| Crystal | Space group | System | Method | Remark | Result |
|---|---|---|---|---|---|
| Ba2PtAu3Ga4 | P-4m2 | - | r2SCAN | - | Vzz at the Ba nucleus 0.16 ×10²¹ V/m²; absolute value of eQV_zz/h at the barium nucleus 0.931 MHz; Ba NQR frequency ν_NQR (highest line) 0.465 MHz |
| fluorcaphite (SrCa4(PO4)3F) | - | - | r2SCAN | - | calculated electronic band gap 6.40 eV |
| Ag2SeO4(001) slab | Fddd | terminated by 2 O over Ag2Se, from the bulk band edges | r2SCAN | - | surface electron affinity 5.74 eV |
| BaPdPtSn | R3m | - | r2SCAN | - | spectral extent of optical hyperbolicity 0.86 eV; average imaginary part of the interband relative permittivity (800–2500 nm) 11 |
| Co4Ni | Immm | - | r2SCAN | - | m(Ni) 0.76 Bohr magnetons |
| C12H20Cl2PtS2 | P21/c | - | r2SCAN+rVV10 | - | Cl 3p orbital occupancy per atom 5.5; Cl 3p-band center vs. VBM (occupied states) -2.16 eV |
| InGa8 | I4/mmm | - | r2SCAN | elastically unstable | theoretical density 6.59 g/cc |
| Mg3In2Ga2 | C2/m | - | r2SCAN | - | In 5s orbital occupancy per atom 1.4; band center ε_5s − EF of occupied In states -4.90 eV; In 5p orbital occupancy per atom 2.2; band center ε_5p − EF of occupied In states -3.50 eV; Ga 4s orbital occupancy per atom 1.5; band center ε_4s − EF of occupied Ga states -5.82 eV |
| AgCo7 | P4/mmm | - | LDA | - | magnetic moment per atom 1.39 μB/atom |
| Sc4Co2NiZn | R-3m | +1.5% uniaxial strain parallel to [1-100] | WC | - | N(E) within ~0.2 eV of EF 0.715 states/eV per atom |
| Fe2Ni3 | C2/m | - | r2SCAN | - | partial DOS of Fe 3d states at EF per eV and Fe atom 0.58; partial DOS of Ni 3d states at EF per eV and Ni atom 0.55 |
| Y2HfO5 | P-1 | - | HSE06 | - | calculated electronic band gap 5.70 eV |
| Y2ScAu | Imm2 | - | r2SCAN | - | ρλ figure of merit along the worst transport axis 20.8 ×10⁻¹⁶ Ω m² |
| PtPd3P | C2/m | - | PBEsol | - | N(E) within ~0.2 eV of EF 0.442 states/eV per atom; modulus of rigidity (Hill average) 62.80 GPa; VRH Young's modulus 171.1 GPa; ν_VRH 0.362; polycrystalline P-wave velocity 4.867 km s⁻¹; vt (polycrystal) 2.264 km s⁻¹ |
| C34H28CoN4O10 | P-1 | - | r2SCAN+rVV10 | - | N 2p orbital occupancy per atom 3.1; N 2p-band center vs. VBM (occupied states) -6.13 eV; H 1s orbital occupancy per atom 0.6; H 1s-band center vs. VBM (occupied states) -7.31 eV; Co 3d orbital occupancy per atom 7.2; Co 3d-band center vs. VBM (occupied states) -1.79 eV |
| MgB2GeO6 | R-3 | +3% (11-20) biaxial strain | HSE06 | - | calculated Eg^dir 6.249 eV |
| MgRuBi | P4/nmm | - | r2SCAN | - | ρλ figure of merit along the worst transport axis 25.0 ×10⁻¹⁶ Ω m² |
| CaSb2Te4 | R-3m | - | r2SCAN + SOC | The undoped crystal's own electrons and holes change the coefficient by 10 μV/K or more up to 10¹⁸ per cm³ at 600 K and up to 10¹⁹ at 900 K, and the second set's often at heavier doping and lower temperature too. Those values, of which some even have their sign reversed, hang on the gap, and on giving electrons and holes the same relaxation time. r2SCAN usually makes a gap too narrow. HSE06 gives these bands a gap of 0.53 eV | undoped a-axis Seebeck coefficient at 300 K -207 uV/K; undoped a-axis Seebeck coefficient at 600 K -114 uV/K; undoped a-axis Seebeck coefficient at 900 K -82 uV/K; intrinsic c-axis thermopower at 300 K 155 uV/K; intrinsic c-axis thermopower at 600 K 86 uV/K; intrinsic c-axis thermopower at 900 K 56 uV/K |
| La2Pt4Sn3Bi | P-4m2 | - | r2SCAN | - | calculated band gap with SOC 0.00 eV |
| MgV8O20 | Pm | - | r2SCAN+rVV10 | - | shortest V–O distance 1.57 Å; shortest Mg–O distance 1.96 Å |
| CeCoGe3 | I4mm | - | r2SCAN | - | bulk modulus B 102 GPa |
| ScMg3Pt4 | Pmma | - | r2SCAN, for the best-conducting or the mean polarisation | above a zero of ε1 at 4.25 eV that is too damped to count | lowest plasmon resonance energy (max-conductivity or avg. polarization) 13.84 eV |
| La4Ir2Br | R-3m | - | r2SCAN+rVV10 | - | colour parameter L* 62; color coordinate a* 9; CIELAB yellow-blue coordinate b* 0.00; C* value in CIELAB color space 9 |
| quadruple perovskite CaCu3Ru4O12 | - | neutral Ru-site vacancy, ruthenium-rich environment | r2SCAN | - | formation energy 2.32 eV |